With r2SCAN, we obtain for Ba$_{2}$Sr$_{3}$InAl$_{5}$ in No. 187 a states at the Fermi level of 0.67 per eV per atom. Calculations on Ni2MoO6 in P321 with r²SCAN+U yield a density of 5.76 g/cm³ and an energy above competing phases of 171 meV/atom. Calculations on Rh$_{2}$NiAl in No. 123 with r2SCAN yield a log moment slope with log volume of 1.47 and a hydrostatic bulk modulus of 221 GPa. Calculations on F on Te's site in MgCd4Te5 in I-4m2 (site 4f at 0 0.5 0.05) with HSE06 yield a transition level above valence band (+1/-1) of 1.55 eV and a transition level below conduction band (+1/-1) of 0.31 eV. Calculations on Li$_{2}$MnUCl$_{8}$ in No. 10 with r²SCAN+U+rVV10 shifted to the HSE06 gap yield a refractive index at long wavelengths of 1.77, an electronic permittivity of 3.14, a refractive index at 589 nm of 1.80, a birefringence at long wavelengths of 0.053, a birefringence at 589 nm of 0.058 and a Abbe number of 37. With r2SCAN, we obtain for Sr$_{2}$MgAl$_{3}$ in No. 166 a bulk modulus of 44 GPa. Calculations on KP$_{3}$O$_{8}$ in No. 147 with r2SCAN yield an electron effective mass of 0.64 electron masses. Calculations on Ba$_\text{Rb}$ in Rb$_{2}$AgNbS$_{4}$ in No. 70 with r²SCAN+rVV10 with HSE06 band edges (remark: further charges may be stable) yield a unpaired electrons (charge +1) of 0.00 and a unpaired electrons (charge 0) of 1. With HISS, we obtain for Y2PbC in P63/mmc a density of states within about 0.2 eV of the Fermi level of 0.307 states/eV per atom. Calculations on TaGe$_{2}$ in No. 139 with r2SCAN yield a field gradient Vzz (Ta) of 3.94 ×10²¹ V/m², a field gradient's asymmetry (Ta) of 0.00, a quadrupole coupling size (Ta) of 302 MHz, a highest NQR line (Ta) of 64.7 MHz, a field gradient Vzz (Ge) of 0.73 ×10²¹ V/m² and a field gradient's asymmetry (Ge) of 0.00. With HSE06, we obtain for FrTa(AsO$_{4}$)$_{2}$ in No. 12 a calculated least direct gap of 4.90 eV, a calculated band gap with spin-orbit coupling of 4.83 eV and a calculated least direct gap with spin-orbit coupling of 4.83 eV. Calculations on La$_{4}$InSbSe$_{2}$ in No. 10 with PBEsol (remark: without LO-TO splitting) yield a highest zone-center phonon of 159 cm⁻¹. Calculations on ordered Ga$_{2}$S$_{2}$Te$_{0.5}$Se$_{0.5}$ in No. 44 with PBEsol yield a lowest optical phonon at the zone centre (negative if imaginary) of 49.06 cm⁻¹, a mean electronic relative permittivity of 6.168 and a long-wavelength refractive index (mean over directions) of 2.483. With HSE06 with spin–orbit coupling, we obtain for electrons in the conduction band of Ba$_{3}$In$_{2}$O$_{6}$ in No. 139 a highest power factor over relaxation time (300 K) of 3.1 ×10¹⁰ W/(m K² s), a highest power factor over relaxation time (600 K) of 8.5 ×10¹⁰ W/(m K² s) and a highest power factor over relaxation time (900 K) of 14 ×10¹⁰ W/(m K² s). With r2SCAN, we obtain for SrZnAl$_{3}$ in No. 63 an absorption of a small sphere in water (400 to 700 nm) of 10 μm²/μm³ and an absorption of a small sphere in water (700 to 1350 nm) of 5.2 μm²/μm³. With r²SCAN+rVV10, we obtain for 2H-WTe$_{2}$ a mean on site force constant (W) of 288 N/m and a mean on site force constant (Te) of 176 N/m. With r2SCAN, we obtain for the (10$\bar{1}$1) surface of Ba$_{8}$PtHf$_{7}$O$_{24}$ in No. 164 a surface energy of 1.21 J/m². Calculations on SrCaInN in No. 63 with r2SCAN yield a mean Bader basin volume (Sr) of 21.0 Å³, a mean Bader basin volume (Ca) of 14.7 Å³, a mean Bader basin volume (In) of 40.0 Å³ and a mean Bader basin volume (N) of 21.9 Å³. Calculations on the (010) surface of Li$_{2}$Ti$_{2}$O$_{5}$ in No. 37 with r2SCAN yield a surface energy of 0.35 J/m². With r2SCAN, we obtain for Ac$_{2}$Ni$_{2}$In in No. 65 a unscreened plasma energy of free electrons of 3.94 eV, a least unscreened plasma energy over polarisations of 2.83 eV, a lowest plasmon of 11.22 eV, a plasmonic quality −ε1/ε2 at 633 nm of 0.19, a sunlight absorbed by an opaque piece of 39 % and a daylight through a 10 nm film of 23 %. With r²SCAN+rVV10, we obtain for K$_{2}$Mg$_{3}$Cl$_{8}$ in No. 12 a rms displacement along one axis at 298 K (K) of 0.156 Å, a rms displacement along one axis at 298 K (Mg) of 0.131 Å and a rms displacement along one axis at 298 K (Cl) of 0.140 Å. Calculations on AgCu$_{5}$Sn$_{2}$ in No. 25 with HSE06 yield a density of states within about 0.2 eV of the Fermi level of 0.197 states/eV per atom. With r2SCAN, we obtain for Cu$_{5}$Zn$_{4}$In in No. 123 a shear modulus of 41.5 GPa, a Young's modulus of 112 GPa, a Poisson ratio of 0.35, a density of 8.69 g/cm³, a hydrostatic bulk modulus of 125 GPa and a universal anisotropy index of 5.0. With r²SCAN+U, we obtain for BaNiF$_{4}$ in No. 36 a highest mode slope of 12.3 cm-1/GPa, a highest mode Gruneisen parameter of 1.43, a least Gruneisen parameter of modes from 50 cm-1 of 0.11 and a bulk modulus of 59 GPa. With r2SCAN, we obtain for NbCu$_{3}$ in No. 59 an elastic constant (C11) of 311 GPa, an elastic constant (C12) of 135 GPa, an elastic constant (C13) of 91.1 GPa, an elastic constant (C22) of 222 GPa, an elastic constant (C23) of 177 GPa and an elastic constant (C33) of 281 GPa. Calculations on CaYCu$_{4}$Si$_{4}$ in No. 123 with r2SCAN yield an interband ε2 (3 eV) of 12 and an interband ε2 (5 eV) of 8.1. Calculations on ZrTa$_{2}$Se$_{6}$ in No. 12 with r²SCAN+rVV10 yield a nearest neighbours (Ta–Se) of 2.59 Å and a nearest neighbours (Zr–Se) of 2.66 Å. With r2SCAN, we obtain for ordered Sc$_{3}$PSe$_{1.5}$S$_{0.5}$ in No. 12 an interband ε2 (0.5 eV) of 24, an interband ε2 (0.75 eV) of 5.1, an interband ε2 (1 eV) of 4.3, an interband ε2 (1.25 eV) of 13, an interband ε2 (1.5 eV) of 6.8 and an interband ε2 (2 eV) of 4.1. With r2SCAN, we obtain for MgIrO$_{4}$ in No. 30 (at 300 K) a frequency below which heat is carried in 100 nm grains (50%) of 106 cm-1 and a frequency below which heat is carried in 100 nm grains (90%) of 230 cm-1. With HSE06, we obtain for Ti substituting for V in VRh3 in Pm-3m (12.5% Ti) a density of states within about 0.4 eV of the Fermi level of 0.423 states/eV per atom. With r2SCAN, we obtain for a disordered solid solution of Al$_{0.5}$Pd$_{0.5}$F$_{3}$ in No. 167 a mixing energy of 45.0 meV/atom, an interaction parameter of 0.720 eV per shared site, a net spin moment of 0.13 μB/atom, a density of 4.44 g/cm³ and a volume above Vegard's law of -1.8 %. With HSE06, we obtain for Tl2Fe2USe4 in No. 12 a calculated band gap of 0.00 eV.